According to r2SCAN+U, Co$_3$Al$_2$Si$_3$O$_{12}$ in Ia-3d, cubic has a Co-projected ⟨ω$_{ph}$⟩ of 149 cm-1, an Al-projected ⟨ω$_{ph}$⟩ of 431 cm-1, a Si-projected ⟨ω$_{ph}$⟩ of 589 cm-1 and an O-projected ⟨ω$_{ph}$⟩ of 518 cm-1.

According to r²SCAN, HfCuSn in P6$_3$mc, hexagonal has a Hf-projected ⟨ω$_{ph}$⟩ of 108 cm-1, a Cu-projected ⟨ω$_{ph}$⟩ of 142 cm-1 and a Sn-projected ⟨ω$_{ph}$⟩ of 144 cm-1.

At the r2SCAN+rVV10 level, C$_4$H$_8$Cl$_2$CoO$_2$ in C2/c, monoclinic shows a Co-projected ⟨ω$_{ph}$⟩ of 172 cm-1, a H-projected ⟨ω$_{ph}$⟩ of 1721 cm-1, a C-projected ⟨ω$_{ph}$⟩ of 840 cm-1, an O-projected ⟨ω$_{ph}$⟩ of 569 cm-1 and a Cl-projected ⟨ω$_{ph}$⟩ of 167 cm-1.

According to r²SCAN, MgNb$_4$O$_{10}$ in P1, triclinic has a Mg-projected ⟨ω$_{ph}$⟩ of 341 cm-1, a Nb-projected ⟨ω$_{ph}$⟩ of 247 cm-1 and an O-projected ⟨ω$_{ph}$⟩ of 438 cm-1.

At the r²SCAN level, Zn$_3$GaAlSe$_6$ in R3, rhombohedral shows a Zn-projected ⟨ω$_{ph}$⟩ of 145 cm-1, a Ga-projected ⟨ω$_{ph}$⟩ of 176 cm-1, an Al-projected ⟨ω$_{ph}$⟩ of 307 cm-1 and a Se-projected ⟨ω$_{ph}$⟩ of 154 cm-1.

At the r2SCAN+rVV10 level, Au(AsF$_6$)$_2$ in P-1, triclinic shows an Au-projected ⟨ω$_{ph}$⟩ of 103 cm-1, an As-projected ⟨ω$_{ph}$⟩ of 338 cm-1 and a F-projected ⟨ω$_{ph}$⟩ of 352 cm-1.

According to r2SCAN+rVV10, Cs$_2$RbAs$_2$Cl$_9$ in P-3m1, trigonal has a Cs-projected ⟨ω$_{ph}$⟩ of 57 cm-1, a Rb-projected ⟨ω$_{ph}$⟩ of 48 cm-1, an As-projected ⟨ω$_{ph}$⟩ of 159 cm-1 and a Cl-projected ⟨ω$_{ph}$⟩ of 141 cm-1.

At the r²SCAN level, Tm4RhIn in F-43m shows a Tm-projected ⟨ω$_{ph}$⟩ of 91 cm-1, a Rh-projected ⟨ω$_{ph}$⟩ of 113 cm-1 and an In-projected ⟨ω$_{ph}$⟩ of 104 cm-1.